Computed values

At the DFT-r2SCAN level, Ta<sub>4</sub>O<sub>7</sub>Cl<sub>5</sub> (Pmmm) shows a total spin moment per formula unit of 0.00 μB.
According to DFT (LDA), FeRuPt4Ni4 (P4mm) (remark: another spin order may be lower) has a total spin moment of 5.59 μB/formula unit.
At the PBEsol+SOC level, Hf<sub>2</sub>Mn<sub>4</sub>Al<sub>3</sub> (P-3m1) (remark: another spin order may be lower) shows a total spin moment of 2.99 μB/formula unit.
According to DFT-r2SCAN, MnTa<sub>2</sub>O<sub>6</sub> (P4<sub>2</sub>/mnm) has a net moment per formula unit of 0.00 μB.
At the DFT-HSE06 level, Zn<sub>2</sub>TiO<sub>4</sub> (C2/m) shows a total magnetic moment of 0.00 μB/formula unit.
According to DFT-PBEsol, RhNi<sub>4</sub> (I4/mmm) has a net magnetic moment per formula unit of 3.24 μB.
At the DFT-r2SCAN level, Hf<sub>5</sub>Al<sub>3</sub> (P6<sub>3</sub>/mcm) shows a total spin moment of 0.52 μB/formula unit.
At the DFT-PBE level, Y<sub>2</sub>PdSi<sub>3</sub> (P6/mmm) shows a magnetic moment of 0.00 μB/formula unit.
At the DFT-r2SCAN level, Co2NiSn (P4/mmm) (remark: another spin order may be lower) shows a net magnetic moment per formula unit of 3.31 μB.
According to DFT-r2SCAN, Rb<sub>3</sub>Pd<sub>2</sub>PtF<sub>9</sub> (P-3m1) has a total spin moment per formula unit of 0.00 μB.
According to r2SCAN+rVV10, CrRuTe<sub>3</sub> (Pm) (remark: the magnetic order is undecided) has a magnetic moment of 3.34 μB per formula unit.
According to DFT-r2SCAN, Fe<sub>6</sub>Co<sub>6</sub>PtNi (P4mm) (remark: another spin order may be lower) has a magnetic moment per formula unit of 30.06 μB.
According to DFT-r2SCAN, LiCo3Rh4 (P-6m2) has a total spin moment per formula unit of 8.91 μB.
At the DFT-r2SCAN level, Na<sub>9</sub>Li<sub>16</sub>Lu<sub>6</sub>Ir<sub>5</sub> (Pmm2) shows a net magnetic moment of 0.00 μB/formula unit.
According to r2SCAN+rVV10, TlLaTe<sub>2</sub> (R-3m) has a net moment of 0.00 μB per formula unit.
According to PBE+U, Rb<sub>2</sub>Ni<sub>2</sub>Si<sub>2</sub>O<sub>7</sub> (P-31m) has a total spin moment of 0.00 μB per formula unit.
At the DFT-r2SCAN level, Sc<sub>3</sub>Co<sub>2</sub>Pd (P4/mmm) shows a total magnetic moment of 0.91 μB/formula unit.
At the DFT-PBEsol level, Fe<sub>2</sub>Rh<sub>4</sub>InGa (P4/mmm) shows a net moment of 8.30 μB/formula unit.
According to vdW-DF-cx, FePd<sub>3</sub> (R-3m) has a net moment per formula unit of 4.21 μB.
At the r2SCAN+rVV10 level, BiInSe<sub>2</sub> (P4/mmm) shows a magnetic moment per formula unit of 0.00 μB.
According to r2SCAN+rVV10, K<sub>2</sub>CrCl<sub>4</sub> (C2/m) has a net moment of 0.00 μB per formula unit.
According to r2SCAN+rVV10, LaYN<sub>2</sub> (P4/nmm) has a net magnetic moment of 0.00 μB/formula unit.
At the DFT-PBE level, FeCo<sub>2</sub>P<sub>2</sub> (C2/m) shows a net magnetic moment per formula unit of 0.00 μB.
At the DFT-HSE06 level, ScTaO4 (P21/c) shows a net moment of 0.00 μB per formula unit.
At the DFT-r2SCAN level, PdAu (R-3m) shows a magnetic moment of 0.00 μB per formula unit.
According to DFT-HSE06, VHfS<sub>3</sub>Se (P3m1) (remark: another spin order may be lower) has a magnetic moment of 1.00 μB/formula unit.
At the DFT-PBEsol level, K<sub>2</sub>Ti<sub>2</sub>F<sub>4</sub>BrCl<sub>3</sub> (I4mm) (remark: another spin order may be lower) shows a net magnetic moment of 2.00 μB/formula unit.
According to DFT-r2SCAN, Hf<sub>7</sub>WC<sub>8</sub> (Fm-3m) has a magnetic moment of 0.00 μB/formula unit.
At the DFT-PBEsol level, MnHgSSe (P3m1) (remark: another spin order may be lower) shows a net moment of 4.97 μB/formula unit.
At the r2SCAN+rVV10 level, Tl3F7 (C2/c) shows a magnetic moment of 0.00 μB/formula unit.
At the DFT-HSE06 level, RaPdH<sub>3</sub> (I4/mmm) shows a net moment of 0.00 μB/formula unit.
At the r2SCAN+U level, Fe<sub>5</sub>AlMo<sub>2</sub>O<sub>12</sub> (R3) shows a total magnetic moment per formula unit of 0.00 μB.